| formula | space group | functional | lowest Γ-point optical phonon frequency from a machine-learned potential (negative if imaginary) [cm-1] | ML-potential frequency of the top Gamma-point phonon excluding the LO shift [cm-1] | MLIP-predicted frequency of the softest cell-doubling mode (negative for an unstable mode) [cm-1] | upper limit of the phonon spectrum predicted by an ML potential [cm-1] | MLIP zero-point energy E_ZPE [meV/atom] | S_vib (298 K, MLIP) [J/(mol K)] |
|---|---|---|---|---|---|---|---|---|
| Ba2LaI2Br5 | P21/m | a learned potential, harmonic, on a structure that the potential relaxed and DFT didn't | 15 | 171 | 11 | 180 | 17.0 | 480 |